Computed values

Crystal & Symmetry & System & Method & Remark & Result \\
\hline
zincblende AlN & - & Mg substituting for Al (Mg_Al), growth conditions giving the lowest defect formation energy & r2SCAN with HSE06 band edges & further charges may be stable & formation energy at the VBM for charge state 0 2.28 eV; formation energy at the VBM for charge state -1 3.59 eV \\
ordered ZnTe0.5Se0.5 & No. 8 & Ni substituting for Zn (Ni_Zn), Wyckoff site 2a, (x, y, z) = (0.24, 0, 0.75), atomic chemical potentials minimizing the defect formation energy & r2SCAN+rVV10 with HSE06 band edges & - & formation energy at the VBM for charge state +1 0.91 eV; formation energy at the VBM for charge state 0 0.76 eV; formation energy at the VBM for charge state -1 1.97 eV; formation energy at the VBM for charge state -2 4.33 eV \\
Mg3Se2S & No. 9 & interstitial S (S_i), growth conditions giving the lowest defect formation energy & r2SCAN+rVV10 with HSE06 band edges & further charges may be stable & formation energy at the VBM for charge state 0 1.84 eV; formation energy at the VBM for charge state -1 5.05 eV; formation energy at the VBM for charge state -2 7.84 eV \\
In2Sr2O5 & No. 12 & interstitial Sr (Sr_i), growth conditions giving the lowest defect formation energy & r2SCAN with HSE06 band edges & further charges may be stable & formation energy at the VBM for charge state +2 -1.35 eV \\
AuAgO2 & No. 14 & O vacancy (V_O), μ_i fixed by the host's decomposition phases & r2SCAN with HSE06 band edges & - & formation energy at the VBM for charge state 0 1.30 eV; formation energy at the VBM for charge state -1 2.74 eV; formation energy at the VBM for charge state -2 4.52 eV \\
BeGeN2 & No. 33 & Cr substituting for Ge (Cr_Ge), μ_i fixed by the host's decomposition phases & r2SCAN with HSE06 band edges & - & formation energy at the VBM for charge state 0 1.13 eV; formation energy at the VBM for charge state -1 4.55 eV; formation energy at the VBM for charge state -2 8.99 eV; formation energy at the VBM for charge state -3 14.35 eV \\
BN & No. 194 & N-on-B antisite defect (N_B), growth conditions giving the lowest defect formation energy & r2SCAN+rVV10 with HSE06 band edges & further charges may be stable; The perfect crystal gains by a distortion that a defect or a carrier set off in another calculation, so it is probably unstable at 0 K, and these numbers are for the undistorted form & formation energy at the VBM for charge state +2 4.76 eV; formation energy at the VBM for charge state +1 4.56 eV; formation energy at the VBM for charge state 0 5.95 eV \\
AlSr3P3 & No. 64 & P vacancy (V_P), 16g site at (0.16, 0.2, 0.62), under growth conditions most favorable to the defect & r2SCAN+rVV10 with HSE06 band edges & further charges may be stable & formation energy at the VBM for charge state +3 -1.06 eV; formation energy at the VBM for charge state +2 -0.89 eV; formation energy at the VBM for charge state +1 -0.16 eV \\
Cu2HgSiTe2Se2 & C2 & Hg vacancy, in the growth that favours it most & r2SCAN+rVV10 with HSE06 band edges & further charges may be stable & formation energy at the VBM for charge state -1 1.34 eV; formation energy at the VBM for charge state -2 1.47 eV \\
ordered BaSe0.5S0.5 & No. 166 & K substituting for Ba (K_Ba), growth conditions giving the lowest defect formation energy & r2SCAN+rVV10 with HSE06 band edges & further charges may be stable & formation energy at the VBM for charge state +1 1.64 eV; formation energy at the VBM for charge state 0 0.96 eV; formation energy at the VBM for charge state -1 1.40 eV \\
ZnBeSi2As4 & No. 82 & O substituting for As (O_As), growth conditions giving the lowest defect formation energy & r2SCAN with HSE06 band edges & - & formation energy at the VBM for charge state +1 2.66 eV; formation energy at the VBM for charge state -1 4.28 eV \\
Sc2GeTe4 & No. 12 & interstitial Sc (Sc_i), growth conditions giving the lowest defect formation energy & r2SCAN+rVV10 with HSE06 band edges & further charges may be stable & formation energy at the VBM for charge state +3 0.16 eV; formation energy at the VBM for charge state +2 0.67 eV \\
rutile TiO2 & - & Sc substituting for Ti (Sc_Ti), growth conditions giving the lowest defect formation energy & r2SCAN with HSE06 band edges & further charges may be stable & formation energy at the VBM for charge state +1 2.02 eV; formation energy at the VBM for charge state -1 2.09 eV \\
perovskite KMgF3 & Pm-3m & O on F's site, in the growth that favours it most & r2SCAN with HSE06 band edges & - & formation energy at the VBM for charge state 0 1.57 eV; formation energy at the VBM for charge state -1 6.55 eV \\
spinel Ga2ZnO4 & No. 227 & Cl substituting for O (Cl_O), growth conditions giving the lowest defect formation energy & r2SCAN with HSE06 band edges & further charges may be stable & formation energy at the VBM for charge state +1 -1.43 eV; formation energy at the VBM for charge state 0 2.94 eV \\
Cd2Na3AsO6 & No. 12 & O vacancy (V_O), 4i, frac. coords. 0.29 0 0.7, growth conditions minimizing the defect's E_form & r2SCAN with HSE06 band edges & further charges may be stable & formation energy at the VBM for charge state +2 -2.65 eV; formation energy at the VBM for charge state +1 -0.79 eV; formation energy at the VBM for charge state 0 1.15 eV \\